Calculated properties

formula & symmetry & theory & result \\
\hline
indium gallium aluminum oxide InGaAl2O6 & R3 & LDA & unit-cell volume (hexagonal axes) 303.2 Å³; number of atoms in the cell 30 \\
3R-tungsten(IV) selenide & - & r2SCAN+rVV10 & unit cell volume (hexagonal axes) 186.4 Å³; number of atoms in the cell 9 \\
HgSe & P4 & r2SCAN & unit cell volume (Z = 8) 693.6 Å³ \\
Ta7Mo & Cmmm & r2SCAN & cell volume 283.2 Å³; number of atoms in the cell 16; volume per atom 17.70 Å³ \\
lithium monouranate & I4/mmm, #139 & PBEsol & unit-cell volume (14 atoms) 193.9 Å³ \\
TiNb$_3$C$_2$N$_2$ & P3m1, #156 & r2SCAN & cell volume (16 atoms) 175.8 Å³; volume per atom 10.98 Å³ \\
UPt$_4$Sn & F-43m, #216 & PBEsol & unit cell volume 429.8 Å³; number of atoms in the cell 24 \\
Fe2GeSi & P21 & PBE & cell volume 96.04 Å³; number of formula units Z 2 \\
SnGeS$_4$ & P3m1, #156 & r2SCAN+D3(BJ) & unit cell volume 127.9 Å³; number of formula units Z 1 \\
Ca$_4$AuCu & I422, #97 & vdW-DF3-opt2 & volume of the conventional unit cell (Z = 2) 337.3 Å³ \\
CdZn$_2$SeTe$_2$ & P2, #3 & LDA & cell volume V 147.5 Å³; number of atoms in the cell 6 \\
CaMgBi$_2$ & P4/nmm, #129 & SevenNet-0 (machine-learned potential) & conventional cell volume (8 atoms) 241.2 Å³ \\
SnBi$_2$S$_2$Te$_2$ & I-4m2, #119 & MACE-MPA-0 (machine-learned potential) & unit cell volume (Z = 2) 427.8 Å³ \\
Lu2Si2Se7 & C2/m & BLYP+D3 & conventional cell volume 620.4 Å³; number of formula units Z 2 \\
CsY$_{21}$B$_{28}$Cl$_{14}$ & P-3, #147 & r2SCAN+rVV10 & cell volume 1178 Å³; number of atoms in the cell 64 \\
NaLaHfTiO$_6$ & F-43m, #216 & MACE-MPA-0 (machine-learned potential) & cell volume V (40 atoms) 512.1 Å³; volume per atom 12.80 Å³ \\
RbK3Ag4Se4 & No. 107 & r2SCAN & cell volume 640.0 Å³; number of formula units Z 2 \\
TaRh & P4/mmm, #123 & TM & unit cell volume (Z = 1) 31.14 Å³; volume per atom 15.57 Å³ \\
La4Rh4Ge3 & C2/c & r2SCAN & cell volume V (Z = 4) 942.9 Å³; volume per atom 21.43 Å³ \\
LaPtPdIn$_2$ & P4/nmm, #129 & PET-OMat-S (machine-learned potential) & cell volume 231.2 Å³; number of formula units Z 2 \\
Sr2TiN2Br2 & I4/mmm & PBE & unit cell volume (14 atoms) 298.3 Å³ \\
TiSn3S8 & R-3m & PBEsol & unit cell volume (hexagonal axes, Z = 3) 798.1 Å³ \\
GeSi$_3$ & P3m1, #156 & LDA & cell volume V 160.3 Å³; number of atoms in the cell 8 \\
Zr$_4$W$_3$Mo$_5$ & P-6m2, #187 & r2SCAN & unit cell volume 220.7 Å³; number of atoms in the cell 12 \\
Pt2Al3 & P-3m1 & MACE-MPA-0 (machine-learned potential) & unit cell volume (5 atoms) 80.80 Å³ \\
Ta$_2$AlC MAX phase & P6$_3$/mmc, #194 & r2SCAN & volume of the unit cell 114.1 Å³; number of formula units Z 2 \\
TiSSe & Cmc2$_1$, #36 & rVV10 & volume of the unit cell 256.1 Å³; number of atoms in the cell 12 \\
LiMgPtSb & F-43m & TM & cell volume V 265.9 Å³; number of atoms in the cell 16 \\
YHTeSe & Pm, #6 & r2SCAN+D3(BJ) & unit cell volume (8 atoms) 216.2 Å³ \\
zinc-blende lithium iodide & - & r2SCAN & unit cell volume 261.5 Å³; number of atoms in the cell 8; volume per atom 32.69 Å³ \\
rock-salt caesium fluoride & Fm-3m, #225 & r2SCAN+rVV10 & conventional cell volume (Z = 4) 210.6 Å³ \\
W$_2$S$_3$Se & P3m1, #156 & PET-OMat-S+D3(BJ) (machine-learned potential) & volume of the conventional unit cell 218.1 Å³; number of formula units Z 2 \\